ZnMnO3 (R-3, #148) by r2SCAN+U => magnetisation 0.72 T
ZrTiFe4 (F-43m, #216) by DFT-r2SCAN => magnetisation 0.95 T, spin polarisation at Fermi level 8 %
La4Ag3Ga (P4/mmm, #123) by DFT-r2SCAN => magnetisation 0.015 T, spin polarisation at Fermi level 11 %
MnV2O4 (Fd-3m, #227) by DFT-r2SCAN (remark: the magnetic order is undecided) => magnetisation 0.46 T [experiment: saturation moment per atom = 0.3 μB (spinel, 4.2 K)]
FeIr6Ga (P4/mmm) by DFT-r2SCAN => magnetisation 0.37 T, spin polarisation at Fermi level 1 %